(001)-oriented Rb2CdO2 surface in #60, 12.6 Å thick layer; r2SCAN; average nearest-neighbour interatomic distance 2.372 Å; z_max − z_min of the slab's atomic positions 11.88 Å; shortest nearest-neighbor distance 2.040 Å
Sn7GeO16 in Immm, Ge vacancy; r2SCAN with HSE06 band edges; (+4/+3) transition level above the valence band 0.16 eV; (+4/+3) transition level below the conduction band 2.67 eV; (−3/−4) transition level above the valence band 2.63 eV; (−3/−4) transition level below the conduction band 0.21 eV
(001)-oriented SnGeTe2 surface in #62, Sn termination above Te; r2SCAN+rVV10; displacement of surface tin atoms away from the middle of the slab -0.17 Å
BaSc2S4 in Pnma; r2SCAN+SOC; ni at 900 K 3.3e+15 cm^-3
LaPtAl2Ge in #107; r2SCAN; σ_abs/V for a small spherical nanoparticle in water at λ = 400–700 nm 14 μm²/μm³; σ_abs/V for a small spherical nanoparticle in water at λ = 700–1350 nm 5.0 μm²/μm³
Ag2SbSe2S in #36; r2SCAN+rVV10; principal component of the electric field gradient at the silver site 7.07 ×10²¹ V/m²; electric field gradient asymmetry η at the silver nucleus 0.34; principal component of the electric field gradient at the antimony site -17.3 ×10²¹ V/m²; electric field gradient asymmetry η at the antimony nucleus 0.15; Sb NQCC (absolute value) 228 MHz; highest ν_NQR(Sb) 68.0 MHz
Ti2NbPd in P4/mmm; r2SCAN; incompressibility 153 GPa
I41md NbP(001) on P-43m Cu3NbS4(100); r2SCAN+rVV10; minimum atom–atom distance between film and substrate 2.29 Å
HgC4N2H4Cl2 in C2/m, holes; HSE06+SOC; S (600 K, doping 1e+18 cm⁻³) 757 μV K⁻¹; S (600 K, doping 1e+19 cm⁻³) 559 μV K⁻¹; S (600 K, doping 1e+20 cm⁻³) 363 μV K⁻¹; S (600 K, doping 1e+21 cm⁻³) 180 μV K⁻¹
LaCuBi2 in #129; r2SCAN+rVV10; free-carrier plasma energy without interband screening 4.90 eV; minimum unscreened plasma energy over polarizations 2.19 eV; lowest volume plasmon energy Ep 12.74 eV; total solar absorptance of an opaque surface 45 %; visible transmittance T_vis at a film thickness of 10 nm 23 %; bandwidth of hyperbolic dispersion 0.00 eV
MgRhZn in I4mm; r2SCAN; (ρλ)_ab 16.06 10⁻¹⁶ Ω m²; ρ0λ along c 10.99 10⁻¹⁶ Ω m²
WRu2Ga in #123; HSE06; incompressibility 285 GPa
Ni5Rh6Ga in #71; r2SCAN; Ni 3d electron count per atom (filled states) 8.7; occupied Ni 3d band center relative to the Fermi level -2.27 eV; Rh 4d electron count per atom (filled states) 8.3; occupied Rh 4d band center relative to the Fermi level -2.83 eV; Ga 4s electron count per atom (filled states) 1.2; occupied Ga 4s band center relative to the Fermi level -7.51 eV
MnFe4 in I4/m; r2SCAN; bandwidth of hyperbolic dispersion 0.00 eV; average imaginary part of the interband relative permittivity (800–2500 nm) 25
HgZnS2 in #33, T/K = 300; r2SCAN; cubic-to-harmonic force ratio in percent at classical thermal displacements 24; percentage contribution of four-phonon processes to the scattering of heat-carrying phonons 26; coherence contribution to lattice thermal conductivity in percent 9
Ca5BC4Cl3 in #63; r2SCAN; energy above the convex hull 22 meV/atom; cohesion energy 5.08 eV atom⁻¹; theoretical density 2.42 g cm⁻³
(10-10)-oriented Ba2H3I surface in #164, half a plane of HI termination above BaH; r2SCAN; displacement of surface hydrogen atoms away from the middle of the slab -0.51 Å; displacement of surface iodine atoms away from the middle of the slab -0.02 Å
CuZnMnSnSe4 in #82; r2SCAN+rVV10 shifted to the HSE06 gap; ordinary index no at 589 nm (E ⊥ c) 2.75; n (E ∥ c, λ = 589 nm) 3.09
Sb(0001) on PbWO4(101) (scheelite structure); r2SCAN+rVV10 with HSE06 band edges; Schottky barrier height for electrons 2.37 eV
Rh3Cu in #123; PBEsol (remark: without LO-TO splitting); highest optical phonon frequency at Γ 261 cm⁻¹
CaIr4In2Sn4 in #121; r2SCAN; avg. Bader charge (Ca) 1.44 e; avg. Bader charge (Ir) -1.21 e; avg. Bader charge (In) 0.61 e; avg. Bader charge (Sn) 0.54 e
Mg2CoH6 in Cm; r2SCAN; magnetization M 0.00 μB/atom
TiCoRhZn in #216; r2SCAN; average Bader volume per Ti atom 9.1 Å³; average Bader volume per Co atom 13.4 Å³; average Bader volume per Rh atom 18.0 Å³; average Bader volume per Zn atom 11.5 Å³
CoNiPd4 in #65; r2SCAN; spontaneous magnetization 0.60 T; Fermi-level spin polarization -63 %
Ti2Rh in #139, (001)-plane biaxial strain: -3.6%; PBEsol; lowest ω_opt(Γ) (< 0 if imaginary) 185.6 cm⁻¹
NaLi2Ti6B14 in R-3m; r2SCAN; ΔHf -0.90 eV atom⁻¹
CrRh4Pt4 in #139; r2SCAN; magnetization M 0.05 μB/atom
CaSn in Cmcm; r2SCAN; worst-axis ρ0λ 51.6 ×10⁻¹⁶ Ω m²
SmPtF7 in #14; r2SCAN shifted to the HSE06 gap; refractive index in the long-wavelength limit 1.62; ion-clamped dielectric constant 2.61; refractive index at 589 nm 1.63; long-wavelength Δn 0.013; birefringence (λ = 589 nm) 0.014; V-number 49
C20S2F14 in #12; r2SCAN+rVV10; principal component of the electric field gradient at the sulfur site 19.9 ×10²¹ V/m²; electric field gradient asymmetry η at the sulfur nucleus 0.98; S NQCC (absolute value) 33.5 MHz; highest ν_NQR(S) 19.2 MHz
KCuNpCl6 in #163; r2SCAN+U+rVV10; centroid of the occupied Np 5f PDOS (E_VBM = 0) -1.37 eV; Cl 3p electron count per atom (filled states) 5.4; centroid of the occupied Cl 3p PDOS (E_VBM = 0) -3.11 eV
Sr2GaIrO6 in #14; r2SCAN shifted to the HSE06 gap; computed excess of the optical onset over the energy gap 0.13 eV; direct optical absorption onset E_onset at 10 μm⁻¹ 1.58 eV; absorption coefficient at 589 nm from direct transitions 30 per μm; ideal solar cell efficiency for a 0.5 μm thick absorber with direct absorption only 27.6 %